Computed values

Cu2CdGeSSe3 [Cm] by LDA → unit cell volume 346.8 Å³, number of atoms in the cell 16, volume per atom 21.68 Å³
In3Ga2P5 [I-4m2] by GFN1-xTB (tight binding) → unit cell volume (20 atoms) 491.4 Å³
SnSi4 [Cm] by WC → cell volume V 456.1 Å³, number of atoms in the cell 20
CuPt-ordered GaAlAs2 [R3m] by r²SCAN → conventional cell volume (hexagonal axes) 273.9 Å³, number of formula units Z 3
Pb2TiNbO6 [P4/mmm] by GGA-PBEsol → cell volume (10 atoms) 126.2 Å³, volume per atom 12.62 Å³
ZnSbS3 [C2/m] by r2SCAN+rVV10+SOC → unit cell volume 463.4 Å³, number of atoms in the cell 20
Ru2BiO6 [P-31m] by OFR2 → unit-cell volume 112.1 Å³, number of atoms in the cell 9
Ti6IrC4 [Cmcm] by r²SCAN → cell volume (44 atoms) 524.0 Å³, volume per atom 11.91 Å³
SrSc2ZrO6 [R32] by rigid-ion Morse (force field) → cell volume (hexagonal axes, 30 atoms) 382.9 Å³
InSnF5 [Immm] by SevenNet-0 (machine-learned potential) → unit cell volume (Z = 2) 293.3 Å³, volume per atom 20.95 Å³
Tl2Pb2CuO6 [I4/mmm] by GGA-PBE → volume of the conventional unit cell 341.8 Å³, number of atoms in the cell 22
MgIn2ZnF6 [Fm-3m] by AM05+U → unit cell volume (40 atoms) 536.9 Å³, volume per atom 13.42 Å³
Sn3Si [I-42d] by GGA-PBEsol → cell volume V (16 atoms) 384.6 Å³
Cu2Ga6AsP3Te4 [Fmm2] by HSE06 → unit cell volume 1538 Å³, number of atoms in the cell 64, volume per atom 24.02 Å³
RhPd3B2 [C2/m] by r²SCAN → unit-cell volume 299.5 Å³, number of formula units Z 4, volume per atom 12.48 Å³
orthorhombic BaF2 [Pnma] by GGA-PBE → cell volume 222.9 Å³, number of formula units Z 4
YbRu2Si2 [I4/mmm] by r²SCAN → unit cell volume 165.3 Å³, number of atoms in the cell 10
Rb2Ag2MgCl6 [R-3m] by r2SCAN+rVV10 → conventional cell volume (hexagonal axes, Z = 3) 922.4 Å³
Hf3ScTi4P4 [I4mm] by r²SCAN → volume of the conventional unit cell (24 atoms) 386.3 Å³
ZrMoS4 [Pmmn] by HSE06+D3(BJ) → conventional cell volume (12 atoms) 224.0 Å³
Cs3PaU2Te6 [C2/m] by r2SCAN+rVV10 → unit-cell volume (Z = 2) 960.7 Å³
K6Zn4O6(O2) [P-1] by r²SCAN → volume of the conventional unit cell (Z = 1) 329.4 Å³
Ge3Si3N8 [Imm2] by PET-MAD-S 1.6 (machine-learned potential) → volume of the conventional unit cell 252.4 Å³, number of formula units Z 2
CsK2Yb(PO4)2 [P-3m1] by r²SCAN → unit cell volume (Z = 1) 217.7 Å³, volume per atom 15.55 Å³
CaZrO3 [Amm2] by r²SCAN → unit cell volume (10 atoms) 141.9 Å³
zinc-blende GaAs by PBE+D4 → volume of the unit cell (Z = 4) 183.1 Å³, volume per atom 22.89 Å³
Mn2NiO3 [P-3m1] by rigid-ion Morse (force field) → unit cell volume 61.87 Å³, number of formula units Z 1, volume per atom 10.31 Å³
Y3O [P6322] by GGA-PBEsol → conventional cell volume (8 atoms) 178.8 Å³
Sc2CuGa3 [P3m1] by HISS → unit cell volume 103.4 Å³, number of atoms in the cell 6
Sr4SiI4 [C2/m] by r2SCAN+rVV10 → unit cell volume (18 atoms) 722.2 Å³
PtBS [P2_1/c] by r²SCAN → cell volume V (12 atoms) 162.4 Å³
Nb2WCN2 [P-6m2] by GGA-PBEsol → unit cell volume 63.73 Å³, number of atoms in the cell 6, volume per atom 10.62 Å³